Calculated properties

GaAlNAs (Pmc21); PET-OMat-S (machine-learned potential); volume of the unit cell 132.5 Å³; number of formula units Z 2; volume per atom 16.56 Å³
Cd2HgZnTe3S (Pmm2); PBEsol+D3(BJ); volume of the unit cell (8 atoms) 229.7 Å³